Computed values

- monoclinic Sn2In4Sr3 [No. 12]: r2SCAN distance to the convex hull 27 meV per atom, cohesive energy (E_coh) 2.99 eV/atom, density of states at the Fermi level 0.21 per eV per atom, band value of the electronic specific heat coefficient 4.41 mJ/(mol K²), theoretical density 5.69 g/cm³, spin-orbit-corrected formation energy per atom -0.606 eV/atom
- orthorhombic Pd2CaBa2 [No. 71]: r2SCAN distance to the convex hull 73 meV per atom, cohesive energy (E_coh) 3.35 eV/atom, density of states at the Fermi level 0.57 per eV per atom, band value of the electronic specific heat coefficient 6.65 mJ/(mol K²), theoretical density 5.36 g/cm³
- orthorhombic MoNiO4 [No. 63]: r²SCAN+U Cv(50 K) 15.6 J/(mol K), Cv(100 K) 48.0 J/(mol K), Cv(200 K) 90.0 J/(mol K), Cv(298 K) 111.0 J/(mol K), Cv(600 K) 136.2 J/(mol K), Cv(1000 K) 144.0 J/(mol K)
- tetragonal InNi2Er2 [No. 127]: r2SCAN distance to the convex hull 29 meV per atom, density of states at the Fermi level 0.56 per eV per atom, band value of the electronic specific heat coefficient 6.60 mJ/(mol K²), theoretical density 9.87 g/cm³
- tetragonal BiZnBaSb [No. 139]: r²SCAN+rVV10 distance to the convex hull 1 meV per atom, cohesive energy (E_coh) 3.03 eV/atom, density of states at the Fermi level 0.14 per eV per atom, band value of the electronic specific heat coefficient 1.28 mJ/(mol K²), theoretical density 7.20 g/cm³, spin-orbit-corrected formation energy per atom -0.729 eV/atom
- cubic Pt3Pd [No. 221]: r2SCAN distance to the convex hull 0.0 meV per atom, cohesive energy (E_coh) 5.31 eV/atom, density of states at the Fermi level 1.55 per eV per atom, band value of the electronic specific heat coefficient 14.64 mJ/(mol K²), theoretical density 18.91 g/cm³, spin-orbit-corrected formation energy per atom -0.035 eV/atom
- monoclinic ThAg3I2Cl6 [No. 12]: r²SCAN+rVV10 distance to the convex hull 78 meV per atom, cohesive energy (E_coh) 3.49 eV/atom, density of states at the Fermi level 0.57 per eV per atom, band value of the electronic specific heat coefficient 16.1 mJ/(mol K²), theoretical density 4.97 g/cm³, spin-orbit-corrected formation energy per atom -1.268 eV/atom
- orthorhombic RhBa2Sb [No. 38]: r²SCAN+rVV10 distance to the convex hull 146 meV per atom, cohesive energy (E_coh) 4.00 eV/atom, density of states at the Fermi level 0.26 per eV per atom, band value of the electronic specific heat coefficient 2.48 mJ/(mol K²), theoretical density 6.20 g/cm³, spin-orbit-corrected formation energy per atom -0.736 eV/atom
- tetragonal Ir2FeNb [No. 123]: r2SCAN distance to the convex hull 36 meV per atom, cohesive energy (E_coh) 6.79 eV/atom, density of states at the Fermi level 0.44 per eV per atom, band value of the electronic specific heat coefficient 4.12 mJ/(mol K²), theoretical density 15.31 g/cm³, spin-orbit-corrected formation energy per atom -0.451 eV/atom
- orthorhombic AgPtMg2 [No. 47]: r2SCAN distance to the convex hull 25 meV per atom, cohesive energy (E_coh) 3.55 eV/atom, density of states at the Fermi level 0.30 per eV per atom, band value of the electronic specific heat coefficient 2.84 mJ/(mol K²), theoretical density 8.70 g/cm³, spin-orbit-corrected formation energy per atom -0.537 eV/atom
- Sc10Ge3Si3 [P-62m]: r2SCAN distance to the convex hull 0.0 meV per atom, cohesive energy (E_coh) 4.98 eV/atom, density of states at the Fermi level 0.56 per eV per atom, band value of the electronic specific heat coefficient 21.1 mJ/(mol K²), theoretical density 3.93 g/cm³
- tetragonal AgCo2Tm5 [No. 140]: PBEsol+DMFT at 600 K with a fixed double counting (remark: 4f levels left out) relative DMFT spectral weight of the magnetic ions at the poorer gap edge (taken as 0 for no gap or a gap set by a wide band) 0.00 %, electronic heat capacity coefficient by DMFT 17.6 mJ/(mol K²)
- LaPtAl [Pnma]: r2SCAN distance to the convex hull 0.0 meV per atom, cohesive energy (E_coh) 5.53 eV/atom, density of states at the Fermi level 0.42 per eV per atom, band value of the electronic specific heat coefficient 3.00 mJ/(mol K²), theoretical density 9.18 g/cm³, spin-orbit-corrected formation energy per atom -1.115 eV/atom
- orthorhombic Ni2Co4WTi [No. 25]: PBEsol+DMFT Sommerfeld coefficient 34.504 mJ/(mol K²)
- orthorhombic TiMnMgS4 [No. 74]: r2SCAN distance to the convex hull 67 meV per atom, cohesive energy (E_coh) 4.44 eV/atom, density of states at the Fermi level 0.21 per eV per atom, band value of the electronic specific heat coefficient 3.43 mJ/(mol K²), theoretical density 3.03 g/cm³
- LaSnH [Cmcm]: r2SCAN distance to the convex hull 0.0 meV per atom, cohesive energy (E_coh) 4.01 eV/atom, density of states at the Fermi level 0.23 per eV per atom, band value of the electronic specific heat coefficient 1.62 mJ/(mol K²), theoretical density 6.73 g/cm³, spin-orbit-corrected formation energy per atom -0.832 eV/atom
- tetragonal Pd6LaBa [No. 123]: r²SCAN, harmonic, at constant volume constant-volume heat capacity at 298 K (r2SCAN, harmonic approximation) 196.0 J/(mol K)
- (101)-oriented tetragonal Co4LaCaP4 surface [No. 123], 10.6 Å film: PBEsol+DMFT Sommerfeld coefficient 29.12 mJ/(mol K²)
- monoclinic Ni2SiP [No. 14]: r2SCAN distance to the convex hull 47 meV per atom, cohesive energy (E_coh) 4.77 eV/atom, density of states at the Fermi level 0.41 per eV per atom, band value of the electronic specific heat coefficient 3.84 mJ/(mol K²), theoretical density 6.06 g/cm³
- cubic Sn2FeLa6 [No. 225]: r2SCAN distance to the convex hull 30 meV per atom, cohesive energy (E_coh) 4.33 eV/atom, density of states at the Fermi level 0.66 per eV per atom, band value of the electronic specific heat coefficient 13.95 mJ/(mol K²), theoretical density 6.73 g/cm³, spin-orbit-corrected formation energy per atom -0.464 eV/atom
- amorphous Co48Fe30P22: r2SCAN (remark: a learned potential made the glass) vibrational entropy S_vib at 300 K 3.32 k_B per atom, phonon zero-point energy 41.1 meV per atom
- tetragonal Rh2LaSi2 [No. 139]: r2SCAN Cv(50 K) 26.5 J/(mol K), Cv(100 K) 65.0 J/(mol K), Cv(200 K) 101.0 J/(mol K), Cv(298 K) 113.0 J/(mol K), Cv(600 K) 121.5 J/(mol K), Cv(1000 K) 123.5 J/(mol K)
- monoclinic AuPd2Ba6 [No. 12]: r²SCAN+rVV10 distance to the convex hull 8 meV per atom, cohesive energy (E_coh) 3.34 eV/atom, density of states at the Fermi level 0.72 per eV per atom, band value of the electronic specific heat coefficient 15.39 mJ/(mol K²), theoretical density 5.03 g/cm³, spin-orbit-corrected formation energy per atom -0.442 eV/atom
- HfMoTi2S8 [P3m1]: PBEsol+DMFT Sommerfeld coefficient 4.27 mJ/(mol K²)
- tetragonal Pt3Rh [No. 123]: PBEsol+DMFT Sommerfeld coefficient 21.272 mJ/(mol K²)
- orthorhombic NiIr2 [No. 69]: PBEsol+DMFT Sommerfeld coefficient 8.445 mJ/(mol K²)
- CoNiRh [I4mm]: r2SCAN distance to the convex hull 45 meV per atom, cohesive energy (E_coh) 4.91 eV/atom, density of states at the Fermi level 0.69 per eV per atom, band value of the electronic specific heat coefficient 4.89 mJ/(mol K²), theoretical density 10.22 g/cm³
- Ba2SnGeSe5 [Cmc21]: r²SCAN+rVV10 distance to the convex hull 52 meV per atom, cohesive energy (E_coh) 4.13 eV/atom, density of states at the Fermi level 0.25 per eV per atom, band value of the electronic specific heat coefficient 5.22 mJ/(mol K²), theoretical density 5.37 g/cm³, spin-orbit-corrected formation energy per atom -1.300 eV/atom
- PbFeP2O7 [P21/c]: r²SCAN+U Cv(50 K) 43 J/(mol K), Cv(100 K) 89 J/(mol K), Cv(200 K) 148 J/(mol K), Cv(298 K) 186 J/(mol K), Cv(600 K) 239 J/(mol K), Cv(1000 K) 260 J/(mol K)
- RbCoTaS3 [P21/m]: r2SCAN distance to the convex hull 32 meV per atom, cohesive energy (E_coh) 4.85 eV/atom, density of states at the Fermi level 0.16 per eV per atom, band value of the electronic specific heat coefficient 2.28 mJ/(mol K²), theoretical density 5.45 g/cm³, spin-orbit-corrected formation energy per atom -1.128 eV/atom
- rhombohedral MoTi4C5 [No. 166], element: Mo: r²SCAN, harmonic, at constant volume constant-volume heat capacity at 298 K (r2SCAN, harmonic approximation) 174 J/(mol K)
- cubic GaZnRhIr [No. 216]: PBEsol+DMFT Sommerfeld coefficient 2.504 mJ/(mol K²)